Calculated properties

According to HSE12s, Sn2PbFe3 [P6/mmm] (remark: not the ground state; doubtful) has a unit-cell volume (Z = 1) of 124.0 Å³ and a volume per atom of 20.66 Å³.

At the PET-MAD-S 1.6 (machine-learned potential) level, ZrSrO3 [Pnma] shows a unit-cell volume of 277.2 Å³, a number of atoms in the cell of 20 and a volume per atom of 13.86 Å³.

At the DFT (PBEsol) level, Fe2RhOsLa4Si8 [Cm] shows a unit-cell volume (Z = 2) of 579.3 Å³.

At the DFT (PBE) level, AuK [Pm-3m] shows a unit-cell volume (2 atoms) of 64.82 Å³.

At the DFT (LDA) level, TlGaCr4C2 [P-6m2] shows a unit-cell volume of 91.78 Å³ and a number of atoms in the cell of 8.

According to r2SCAN+rVV10, Al2MgCa4Si3O14 [P1] has a unit-cell volume of 299.3 Å³ and a number of atoms in the cell of 24.

According to DFT (PBEsol), B6P2AsSb3 [P3m1] has a unit-cell volume (Z = 1) of 180.4 Å³.

At the WC level, RbSnS2F [P21/m] shows a unit-cell volume (Z = 2) of 238.5 Å³.